Ba3NF3 (P2_1/m, #11); DFT (r2SCAN); volume of the conventional unit cell (14 atoms) 319.2 Å³
spinel In2CdS4; DFT (PBEsol); volume of the conventional unit cell 1274 Å³; number of formula units Z 8